Computed values

- Fe₂AuGaTe₄ (space group I-42m): r2SCAN+rVV10 bulk modulus B0 53 GPa